First-principles data

| Formula | Space group | Theory | Result |
|---|---|---|---|
| TeS3 | R-3c | r2SCAN | unit cell volume (hexagonal axes, Z = 6) 519.4 Å³ |
| Ga3PSb2 | F222 | MACE-MPA-0 (machine-learned potential) | unit cell volume (Z = 4) 635.8 Å³ |
| Rh₂TiV₃ | P4mm, tetragonal | PBEsol | unit cell volume (Z = 1) 81.23 Å³; volume per atom 13.54 Å³ |
| Sc4H11F | Cm | PET-MAD-S 1.6 (machine-learned potential) | unit cell volume (32 atoms) 251.7 Å³ |
| Na2KTlF6 | Fm-3m | SevenNet-l3i5 (machine-learned potential) | unit cell volume 804.2 Å³; number of formula units Z 4 |
| AlTl₂KF₆ | Fm3̄m, cubic | HSE06 | unit cell volume 672.7 Å³; number of atoms in the cell 40 |
| zircon-type gadolinium vanadate | - | PBEsol | unit cell volume 325.0 Å³; number of formula units Z 4 |
| AlInCd₂O₅ | P6₃/mmc, hexagonal | MACE-MPA-0 (machine-learned potential) | unit cell volume 245.3 Å³; number of atoms in the cell 18; volume per atom 13.63 Å³ |
| CuNO3 | R-3c | r2SCAN | unit cell volume (hexagonal axes, Z = 6) 297.3 Å³ |
| CaSrSi | Pnma, orthorhombic | r²SCAN+rVV10 | unit cell volume (Z = 4) 359.4 Å³ |
| BiBO₂F₂ | P3₁21, trigonal | PBE | unit cell volume (Z = 3) 266.0 Å³; volume per atom 14.78 Å³ |
| ReSSe | R3m | PBE+D3(BJ) | unit cell volume (hexagonal axes) 160.4 Å³; number of atoms in the cell 9 |